DFT results

According to r2SCAN+rVV10, Rb3Fe3Cl13 (space group P2) has a mass density of 2.62 g/cm^3, a signed distance to the hull of all other phases (positive above) of 55 meV per atom and an E_coh per atom of 3.29 eV per atom.

According to r2SCAN+rVV10, orthorhombic cesium magnesium iodide Cs2MgI4 (space group Ama2, No. 40) has a mass density of 3.89 g/cm^3, a signed distance to the hull of all other phases (positive above) of 33 meV per atom and an E_coh per atom of 2.85 eV per atom.

At the r²SCAN level, tetragonal strontium actinium cobalt oxide SrAcCo2O6 (space group P4/mmm, No. 123) shows a mass density of 7.63 g/cm^3, a signed distance to the hull of all other phases (positive above) of 34 meV per atom, an E_coh per atom of 5.43 eV per atom and an electronic DOS g(E_F) of 0.31 per eV per atom.

According to r²SCAN, Na2SO4-V has a mass density of 2.70 g/cm^3, a signed distance to the hull of all other phases (positive above) of -144 meV per atom and an E_coh per atom of 4.32 eV per atom. Measurements on it find a density of 2.7 g/cm³ (thenardite, specific gravity) and a cohesive energy of 2877.2 kJ/mol (enthalpy of atomisation at 298 K).

According to GGA-PBE, Cs5AgBi2 (space group P63/mmc) (no spin) has a mass density of 4.51 g/cm^3, an E_coh per atom of 1.74 eV per atom and an electronic DOS g(E_F) of 0.03 per eV per atom.

At the r²SCAN level, trigonal Zr2WC2P (space group P3m1, No. 156) shows a mass density of 8.43 g/cm^3, an E_coh per atom of 7.01 eV per atom and an electronic DOS g(E_F) of 0.513 per eV per atom.

According to r²SCAN, orthorhombic barium yttrium sulfide BaY2S4 (space group Pnma, No. 62) has a mass density of 4.07 g/cm^3, a signed distance to the hull of all other phases (positive above) of -74 meV per atom and an E_coh per atom of 5.64 eV per atom. In experiments on it, the density is 4.03 g/cm³ (CaFe2O4 type, X-ray density).

According to r²SCAN, monoclinic Cu3Ge4As7 (space group C2, No. 5) has a mass density of 5.54 g/cm^3, a signed distance to the hull of all other phases (positive above) of 13 meV per atom, an E_coh per atom of 3.42 eV per atom and an electronic DOS g(E_F) of 0.40 per eV per atom.